HSE06 predicts that LiPtH2F8 (P-1) has a largest sphere-integrated Pt moment magnitude of 0.42 Bohr magnetons and a largest sphere-integrated F moment magnitude of 0.13 Bohr magnetons. r²SCAN gives Sn2Au2Ni (I4_1/amd) an imaginary part of the interband dielectric function at 0.5 eV of 92, an imaginary part of the interband dielectric function at 0.75 eV of 62, an imaginary part of the interband dielectric function at 1 eV of 42, an imaginary part of the interband dielectric function at 1.25 eV of 28, an imaginary part of the interband dielectric function at 1.5 eV of 24 and an imaginary part of the interband dielectric function at 2 eV of 16. r2SCAN shifted to the HSE06 gap gives AgTlLi2Cl6 (R3) a no(589 nm) of 2.15 and a c-axis refractive index at 589 nm of 2.18. r²SCAN gives CrNdOS2 (C2/m) (temperature: 300 K) a third-order anharmonic force in classically sampled thermal configurations as a percent of the harmonic force of 15, a 100 × τ_4ph⁻¹/τ_total⁻¹ for heat-carrying modes of 4 and a percentage contribution of tunneling to thermal conductivity of 2.